Task: estimate the r2SCAN result for TaNbO4 in C2/m.
Answer: bulk modulus 188 GPa